r²SCAN run on NdMgPt (P-62m) finished: reflectance trough wavelength = 400 nm, R at the reflectance dip = 35 %